Computed values

Within r2SCAN, rhombohedral BiNa2O6Ta (R3) is found to have a unit-cell volume (hexagonal axes) of 371.5 Å³ and a number of formula units Z of 3.